DFT results

crystal & space group & method & result \\
\hline
monoclinic K3 Pb1 S3 & C2/m & r2SCAN+rVV10 & minimum Pb–S interatomic distance 2.48 Å; minimum K–S interatomic distance 3.07 Å \\
orthorhombic Pu2 S2 Se1 & Immm & r2SCAN+rVV10 & minimum Pu–S interatomic distance 2.78 Å; minimum Pu–Se interatomic distance 2.93 Å \\